First-principles data

Task: estimate the PBE+D3(BJ) result for NbMo$_{3}$S$_{7}$Se in P3m1, no. 156.
Answer: unit cell volume 214.3 Å³ and number of formula units Z 1